{"compound": "monoclinic CsIn5S8", "space_group": "C2/m", "method": "r2SCAN meta-GGA", "reaction energy for loss of sulfur as a solid [eV per atom]": 1.02, "relative mass loss Δm/m0 for the first S removal step [%]": 3.3}